Task: estimate the r²SCAN+rVV10 result for the (10-17) surface of NF3 (space group R3c, no. 161) (a different cut) (remark: may be polar).
Answer: γ_surf 0.62 J m⁻²

Q: What does r2SCAN give for the (001) surface of Cr3Si4 (space group I4/mmm, no. 139) (spin-unpolarized)?
A: The γ_surf is 2.52 J m⁻².

Q: What does r²SCAN+rVV10 give for the (101) surface of K2MnCl4Br2 (space group I4/mmm, no. 139) (17.0 Å thin film) (remark: doubtful: it includes the strain energy of another functional's geometry)?
A: The γ_surf is 0.16 J m⁻².

Q: What does r²SCAN+U give for the (110) surface of GdMoO4 (space group I41/amd, no. 141) (outermost layer a half layer of O, subsurface a half layer of GdMo, a half layer of O and 2 O)?
A: The γ_surf is 0.74 J m⁻².

Task: estimate the r2SCAN result for the (411) surface of Al8Ge (space group I4/mmm, no. 139).
Answer: γ_surf 0.92 J m⁻²

Q: What does r2SCAN give for the (113) surface of RuAl4 (space group P-421c, no. 114)?
A: The γ_surf is 1.52 J m⁻².

Q: What does r2SCAN give for the (103) surface of Ba2MnZn2As2O2 (space group I4/mmm, no. 139) (outermost layer a half layer of MnO, subsurface Ba)?
A: The γ_surf is 0.69 J m⁻².

Task: estimate the r2SCAN result for the (01-12) surface of Nb4V3Mn11 (space group P-3m1).
Answer: γ_surf 2.33 J m⁻²

Task: estimate the r2SCAN result for the (110) surface of ScTiN2 (space group P4/mmm, no. 123) (outermost layer ScTiN2, subsurface ScTiN2).
Answer: γ_surf 1.30 J m⁻²

Q: What does r2SCAN give for the (001) surface of NaLi15Ta16O48 (space group P-1, no. 2) (remark: may be polar)?
A: The γ_surf is 0.90 J m⁻².

Task: estimate the r2SCAN result for the (111) surface of TiW3 (space group Fm-3m) (ending in half a plane of Ti over W).
Answer: γ_surf 3.32 J m⁻²

Task: estimate the r²SCAN+rVV10 result for the (011) surface of Ir4Si3As2Te3 (space group Pc, no. 7) (remark: may be polar).
Answer: γ_surf 1.71 J m⁻²

Measurements on TiO2 (brookite, Pbca) find a mean surface energy of 1 J/m² (calorimetry).
Q: What does r2SCAN give for the (010) surface of orthorhombic I TiO2?
A: The γ_surf is 0.81 J m⁻².

Task: estimate the r2SCAN result for the (010) surface of SrCaGa2 (space group Amm2) (4.1 Å film) (remark: doubtful: it includes the strain energy of another functional's geometry).
Answer: γ_surf 0.63 J m⁻²

Task: estimate the r²SCAN+rVV10 result for the (001) surface of CuCd2GaTe4 (space group I-42m, no. 121) (outermost layer a half layer of Cd, subsurface 2 Te).
Answer: γ_surf 0.54 J m⁻²

Task: estimate the r2SCAN result for the (113) surface of Ti4Cr2InGe (space group P-4m2, no. 115).
Answer: γ_surf 1.84 J m⁻²

Q: What does r2SCAN give for the (0001) surface of KZnP (space group P63/mmc, no. 194)?
A: The γ_surf is 0.52 J m⁻².

Task: estimate the r²SCAN+rVV10 result for the (10-13) surface of KNbTe2 (space group P63/mmc, no. 194) (remark: may be polar).
Answer: γ_surf 0.49 J m⁻²

Task: estimate the PET-MAD-S 1.6 (machine-learned potential) result for the (110) surface of TiTaMoAl (space group P4mm, no. 99) (4.6 Å thin film).
Answer: γ_surf 2.32 J m⁻²

Q: What does r2SCAN give for the (101) surface of SrAg2Si2 (space group I4/mmm) (ending in half a plane of Sr over Ag)?
A: The γ_surf is 1.00 J m⁻².

Task: estimate the r²SCAN+rVV10 result for the (111) surface of Tl3AgTe2 (space group P21/c).
Answer: γ_surf 0.36 J m⁻²

Task: estimate the r²SCAN+rVV10 result for the (0001) surface of K3C4S (space group R-3m, no. 166).
Answer: γ_surf 0.08 J m⁻²

Q: What does r2SCAN give for the (110) surface of CaPt6O8 (space group Pm-3, no. 200)?
A: The γ_surf is 1.80 J m⁻².

Task: estimate the r²SCAN+rVV10 result for the (211) surface of Cu3GeTe4 (space group I-42m, no. 121).
Answer: γ_surf 0.62 J m⁻²